Computed values

Calculations on TiPtGe(110) with a tetragonal PbTiO3(100) overlayer with r²SCAN+rVV10 yield a work of separation per unit area of 1.70 J m⁻², a minimum interfacial distance of 2.00 Å and a dipole-induced potential shift at the interface of -0.98 eV.
With r2SCAN meta-GGA, we obtain for Sr2PdSn2 intermetallic in C2/m, monoclinic a real part of the relative permittivity at 633 nm of 2.5 and an imaginary part of the relative permittivity at 633 nm of 16.
Calculations on Mn at the Sb position in antimony sulfide (Sb2S3) in C2/m, monoclinic (site multiplicity 4, Wyckoff letter i, coordinates 0.25, 0, 0.68) with r²SCAN+rVV10 with HSE06 band edges yield a photoluminescence linewidth at 300 K for recombination of a conduction-band electron with the defect in charge state 0 of 0.40 eV.
Calculations on melt-quenched amorphous Zr0.55Ti0.45Ox with r²SCAN+rVV10 (remark: a learned potential made the glass) yield a Cahill minimum lattice thermal conductivity at 300 K of 1.1 W m-1 K-1, a high-temperature amorphous limit of thermal conductivity (Cahill–Pohl) of 1.3 W m-1 K-1, a longitudinal acoustic (LA) sound velocity v_LA of 6.05 km s⁻¹ and a transverse acoustic velocity of 3.16 km s⁻¹.
Calculations on CuCrSbO6 in P42nm, tetragonal with r²SCAN+U yield an E_form of -1.48 eV/atom.
With r2SCAN meta-GGA, we obtain for La4YIn intermetallic in P21/m, monoclinic an atomisation energy per atom of 3.91 eV/atom and a theoretical density of 6.28 g/cc.
Calculations on C2H12Cl4N4O2OsS2 in P-4, tetragonal with r²SCAN+rVV10 yield an average Bader volume of Os of 14.2 Å^3, an average Bader volume of C of 5.7 Å^3, an average Bader volume of O of 18.1 Å^3, an average Bader volume of N of 15.7 Å^3, an average Bader volume of H of 2.6 Å^3 and an average Bader volume of S of 22.8 Å^3.
With r²SCAN+U, we obtain for Ag2CoScF7 in Imma a bandgap pressure coefficient α_P of 18.3 meV/GPa, a theoretical volume deformation potential of the band gap a_V of -1.35 eV, a theoretical a_V (lowest direct gap) of -1.35 eV, a logarithmic volume derivative of the magnetic moment of 0.00 and a bulk modulus of elasticity of 73.9 GPa.
Calculations on LaCuOSe(101) with a Pd7Se2(001) overlayer with r²SCAN+rVV10 (remark: this method failed a lab check: work of separation) yield a work of separation per unit area of 1.21 J m⁻².
Calculations on the cesium lead bromide Cs2PbBr4 in C2/m, monoclinic with HSE06 hybrid DFT yield an average Cs-site bond length (7 nearest neighbors) of 3.733 Å.
In experiments on FeOF (rutile, P42/mnm), the density is 4.58 g/cm³ (X-ray density, X-ray cell). With r²SCAN+U, we obtain for iron oxyfluoride (FeOF) in P21, monoclinic an energy above hull (E_hull) of 19 meV per atom and a theoretical density of 4.54 g/cc.
With r2SCAN meta-GGA, we obtain for the barium gold oxide Ba5Au2O8 in I4/mmm, tetragonal a mean on-site force constant Φ_ii of Ba of 100 N/m, a mean on-site force constant Φ_ii of Au of 400 N/m and a mean on-site force constant Φ_ii of O of 132 N/m.
Calculations on S at the O position in laurionite-type lead iodide hydroxide (atomic chemical potentials pinned by the products of host decomposition) with r²SCAN with HSE06 band edges yield an energy of formation for net charge +4 with the electron chemical potential at the VBM of 0.39 eV, an energy of formation for net charge +3 with the electron chemical potential at the VBM of 0.41 eV, an energy of formation for net charge +2 with the electron chemical potential at the VBM of 0.27 eV, an energy of formation for net charge +1 with the electron chemical potential at the VBM of 0.84 eV, an energy of formation for net charge 0 with the electron chemical potential at the VBM of 1.44 eV and an energy of formation for net charge -1 with the electron chemical potential at the VBM of 5.09 eV.
Calculations on C4H8ClN3O in P21/c, monoclinic with r²SCAN+rVV10 yield a hole effective mass at 3° from the a axis of 5.3 m_0, a b-axis hole mass m_h,b of 6.4 m_0 and a hole effective mass at 3 degrees from the direction perpendicular to the ab plane of 48 m_0.
Calculations on InVF3 in C2/m with HSE06 hybrid DFT yield a theoretical energy band gap of 1.92 eV.
With r2SCAN meta-GGA, we obtain for iodide sodalite (Na4Al3Si3O12I) (remark: signs depend on the cell's orientation) an ionic Pockels tensor component r41^ion of 0.06 pm/V.
Calculations on melt-quenched amorphous aluminum zirconium oxynitride (Al0.94Zr0.06O1.27N0.173) with r²SCAN with HSE06's shift (remark: a learned potential made the glass) yield a theoretical Tauc band gap of 5.028 eV and an index of refraction at 633 nm of 1.772.
Calculations on the strontium cobalt scandium oxide Sr2CoScO5 in P21, monoclinic with r²SCAN+U yield a stiffness matrix element C46 of -2.1 GPa.
With r²SCAN+rVV10 with HSE06 band edges, we obtain for a Ta2Si(112)/Ta2O5(100) stack (remark: this method failed a lab check: a barrier's change between two metals on one substrate) an E_c − E_F at the interface of 0.367 eV and an E_F − E_v at the interface of 4.32 eV.
With r²SCAN + SOC, we obtain for BaBi6O4(AsO4)4 in P-1, triclinic a spin splitting of the valence band of 0.00 meV, an α (VB spin splitting) of 0.00 eV Å, an energy separation of the spin-split conduction bands of 0.00 meV and a linear spin-splitting coefficient of the conduction band of 0.00 eV Å.
Calculations on Hf2Sn intermetallic in I4/mmm, tetragonal with r2SCAN meta-GGA yield an E_form of -0.33 eV/atom.
Calculations on wurtsalt ZnZrN2 in P3m1 with evGW0 yield a theoretical energy band gap of 3.30 eV.
Calculations on Al3PBiSb in P3m1, trigonal with GGA-PBEsol (remark: without LO-TO splitting) yield a highest optical phonon frequency at Γ of 418 cm-1.
With r²SCAN+rVV10, we obtain for InAs(110) with a Cu2SnTe3(010) overlayer (remark: this method failed a lab check: work of separation) a work of separation per unit area of 1.03 J m⁻².